First-principles data

With PET-OMat-S (machine-learned potential), we obtain for triclinic AuLa₂Pt₃Si₃Sn [P1, No. 1] a cell volume V (10 atoms) of 204.6 Å³.
Calculations on cubic AlLaO₃ [Pm3̄m, No. 221] with PET-OMat-S (machine-learned potential) yield a unit cell volume of 55.31 Å³ and a number of atoms in the cell of 5.